Computed values

We ran r2SCAN + SOC on Al4Sb3As [P-43m] (remark: The undoped crystal's own electrons and holes change the coefficient by 10 μV/K or more up to 10¹⁸ per cm³ at 900 K, and the second set's often at heavier doping and lower temperature too. Those values hang on the gap, and on giving electrons and holes the same relaxation time. r2SCAN usually makes a gap too narrow. HSE06 gives these bands a gap of 1.23 eV) and found that its intrinsic Seebeck coefficient at 600 K is -287 μV/K and its intrinsic Seebeck coefficient at 900 K is -182 μV/K.

We ran r2SCAN + SOC on Zr2SeS3 [No. 31] (remark: The undoped crystal's own electrons and holes change the coefficient by 10 μV/K or more up to 10¹⁸ per cm³ at 900 K, and the second set's often at heavier doping and lower temperature too. Those values hang on the gap, and on giving electrons and holes the same relaxation time. r2SCAN usually makes a gap too narrow. HSE06 gives these bands a gap of 1.45 eV) and found that its intrinsic Seebeck coefficient at 600 K is 30 μV/K.

When CaMgGe [No. 189] is calculated with r2SCAN + SOC (remark: The undoped crystal's own electrons and holes change the coefficient by 10 μV/K or more up to 10¹⁸ per cm³ at 300 K, up to 10¹⁹ at 600 K and up to 10²⁰ at 900 K, and the second set's often at heavier doping and lower temperature too. Those values, of which some even have their sign reversed, hang on the gap, and on giving electrons and holes the same relaxation time. r2SCAN usually makes a gap too narrow. HSE06 gives these bands a gap of 0.24 eV), the intrinsic Seebeck coefficient along the a axis at 300 K is -111 μV/K, the intrinsic Seebeck coefficient along the a axis at 600 K is -48 μV/K, the intrinsic Seebeck coefficient along the a axis at 900 K is -58 μV/K, the Sc (undoped, 300 K) is -8 μV/K, the Sc (undoped, 600 K) is -59 μV/K and the Sc (undoped, 900 K) is -86 μV/K.

We ran r2SCAN + SOC on Nb3S5 [P1] (remark: The undoped crystal's own electrons and holes change the coefficient by 10 μV/K or more up to 10²⁰ per cm³ at 300 K, up to 10²⁰ at 600 K and up to 10²⁰ at 900 K, and the second set's often at heavier doping and lower temperature too. Those values hang on the overlap, and on giving electrons and holes the same relaxation time. r2SCAN can close a real gap. HSE06 gives these bands no gap) and found that its intrinsic Seebeck coefficient at 300 K is 29 μV/K, its intrinsic Seebeck coefficient at 600 K is 64 μV/K and its intrinsic Seebeck coefficient at 900 K is 77 μV/K.

We ran r2SCAN + SOC on LuPdAs [No. 189] (remark: The undoped crystal's own electrons and holes change the coefficient by 10 μV/K or more up to 10²⁰ per cm³ at 300 K, up to 10²¹ at 600 K and up to 10²¹ at 900 K, and the second set's often at heavier doping and lower temperature too. Those values, of which some even have their sign reversed, hang on the overlap, and on giving electrons and holes the same relaxation time. r2SCAN can close a real gap. HSE06 gives these bands no gap) and found that its intrinsic Seebeck coefficient at 300 K is -7 μV/K, its intrinsic Seebeck coefficient at 600 K is -1 μV/K and its intrinsic Seebeck coefficient at 900 K is -3 μV/K.

We ran r2SCAN + SOC on Bi4Ti3O12 [No. 139] and found that its intrinsic Seebeck coefficient at 900 K is -278 μV/K.

We ran HSE06 + SOC on BaP8 [No. 2] and found that its intrinsic S(900 K) along the σ_max axis is 152 μV/K and its intrinsic Seebeck coefficient along the least conductive principal axis at 900 K is -536 μV/K.

We ran r2SCAN + SOC on HfTi2Ni3PdAs4 [No. 6] (remark: The undoped crystal's own electrons and holes change the coefficient by 10 μV/K or more up to 10²⁰ per cm³ at 300 K, up to 10²¹ at 600 K and up to 10²¹ at 900 K, and the second set's often at heavier doping and lower temperature too. Those values, of which some even have their sign reversed, hang on the overlap, and on giving electrons and holes the same relaxation time. r2SCAN can close a real gap. HSE06 gives these bands no gap) and found that its intrinsic S(300 K) along the σ_max axis is 6 μV/K, its intrinsic S(600 K) along the σ_max axis is 39 μV/K, its intrinsic S(900 K) along the σ_max axis is 44 μV/K, its Seebeck coefficient S of the undoped material at 300 K along the axis of second-highest conductivity is -54 μV/K, its Seebeck coefficient S of the undoped material at 600 K along the axis of second-highest conductivity is -70 μV/K and its Seebeck coefficient S of the undoped material at 900 K along the axis of second-highest conductivity is -55 μV/K.